First-principles data

Calculations on Sr$_{2}$CuO$_{2}$Cl$_{2}$ (I4/mmm, tetragonal) with PBE+D3 yield a conventional cell volume of 244.6 Å³ and a number of atoms in the cell of 14.

With DFT (LDA), we obtain for rock-salt CaTe (Fm-3m) a conventional cell volume (Z = 4) of 241.7 Å³.

With DFT-HSE06, we obtain for ScTlS$_{2}$O$_{8}$ (P$\bar{3}$m1, trigonal) a conventional cell volume (Z = 1) of 197.2 Å³.

With r2SCAN+rVV10, we obtain for K$_{2}$PbBeBr$_{6}$ (R3, rhombohedral) a conventional cell volume (hexagonal axes) of 1069 Å³, a number of atoms in the cell of 30 and a volume per atom of 35.63 Å³.

With PET-MAD-S 1.6 (machine-learned potential), we obtain for TiAg$_{3}$ (Pmmn, orthorhombic) a conventional cell volume (Z = 2) of 135.2 Å³.

Calculations on AlB2-type MnB$_{2}$ with DFT-HSE06 yield a conventional cell volume (3 atoms) of 24.84 Å³.

With DFT-r2SCAN, we obtain for Si$_{5}$As$_{6}$O$_{25}$ (R3, rhombohedral) a conventional cell volume (hexagonal axes, Z = 3) of 1437 Å³.

With MACE-MPA-0 (machine-learned potential), we obtain for CsBaClI$_{2}$ (P4/mmm, tetragonal) a conventional cell volume (5 atoms) of 284.3 Å³ and a volume per atom of 56.87 Å³.

With PET-OMat-S (machine-learned potential), we obtain for CoPSiO (Pmc2$_{1}$, orthorhombic) a conventional cell volume of 123.8 Å³ and a number of atoms in the cell of 8.

With DFT-PBE, we obtain for MnBi (P63/mmc) a conventional cell volume of 92.69 Å³ and a number of formula units Z of 2.

Calculations on ZrRu$_{2}$Ge$_{2}$ (I4/mmm, tetragonal) with PET-OMAD-S (machine-learned potential) yield a conventional cell volume (Z = 2) of 162.9 Å³.

Calculations on BaMg$_{2}$(PO$_{4}$)$_{2}$ (P$\bar{3}$, trigonal) with DFT-r2SCAN yield a conventional cell volume of 199.2 Å³ and a number of formula units Z of 1.

With DFT-r2SCAN, we obtain for Sc$_{2}$HfN$_{3}$ (Immm, orthorhombic) a conventional cell volume (Z = 2) of 136.9 Å³.

With SevenNet-l3i5+D3(BJ) (machine-learned potential), we obtain for HfO2 (Pca21) a conventional cell volume (12 atoms) of 133.1 Å³.

With DFT-PBEsol, we obtain for Sc3AuO6 (P-1) a conventional cell volume (Z = 1) of 113.0 Å³ and a volume per atom of 11.30 Å³.

With PET-MAD-S 1.6 (machine-learned potential), we obtain for Sn (Ia-3) a conventional cell volume of 515.1 Å³ and a number of atoms in the cell of 16.

Calculations on pyrite-type OsS2 (Pa-3) with revPBE yield a conventional cell volume of 183.5 Å³ and a number of atoms in the cell of 12.

With DFT-r2SCAN, we obtain for La$_{3}$Pd$_{4}$ (R$\bar{3}$, rhombohedral) a conventional cell volume (hexagonal axes, 42 atoms) of 987.4 Å³.

With DFT-PBEsol, we obtain for Ta$_{2}$Cr$_{3}$Fe (P6$_{3}$/mmc, hexagonal) a conventional cell volume (Z = 2) of 157.4 Å³.

Calculations on Zr$_{3}$Zn$_{2}$In (P4/mmm, tetragonal) with DFT-PBEsol yield a conventional cell volume (6 atoms) of 113.4 Å³ and a volume per atom of 18.90 Å³.

Calculations on SnSbTe (P$\bar{3}$m1, trigonal) with r2SCAN+rVV10 yield a conventional cell volume (Z = 2) of 183.7 Å³.

Calculations on PdPtCo$_{2}$O$_{4}$ (P2/m, monoclinic) with DFT-PBE yield a conventional cell volume (Z = 1) of 84.34 Å³ and a volume per atom of 10.54 Å³.

Calculations on CaYAsS (R3m, rhombohedral) with DFT-r2SCAN yield a conventional cell volume (hexagonal axes) of 291.1 Å³ and a number of atoms in the cell of 12.

Calculations on Ga$_{3}$BP$_{3}$Sb (Amm2, orthorhombic) with DFT-PBEsol yield a conventional cell volume (Z = 2) of 312.4 Å³ and a volume per atom of 19.53 Å³.